We ran r2SCAN on 237Np Mössbauer spectroscopy of Rb₄LiNp₃O₁₂ [No. 139] and found that its mean isomer shift against NpAl2 is -65 mm/s.